Computed values

Q: What does Boltzmann equation in r2SCAN, with La's mass set to 45 give for La2InTe (lanthanum indium telluride) (Cmcm) (temperature: 300, mass of: La, mass: 45.0)?
A: The average phonon linewidth-to-frequency ratio at 300 K from the r2SCAN Boltzmann transport equation with the mass of one element modified is 0.99 %, the off-diagonal share of the phonon thermal conductivity at 300 K from r2SCAN Boltzmann transport with one atomic species assigned a different mass is 1.65 %, the r2SCAN BTE 4ph share of heat-carrying phonon scattering at T = 300 K with mass substitution on one element is 11.2 % and the phonon MFP at 50% κ_L accumulation at 300 K from the r2SCAN BTE with the atomic mass of one element modified is 67.0 nm.